rVV10 gives C25H23NS (C2) a mean distance from the S site to its 2 nearest neighbours of 1.851 Å.